First-principles data

1. CrMnBi2O6 (space group P1): r²SCAN+U cell volume per atom 12 Å3/atom
2. GaCa (space group Cmcm): isotropic Eliashberg theory in r²SCAN r2SCAN superconducting transition temperature from isotropic Eliashberg theory 1.0 K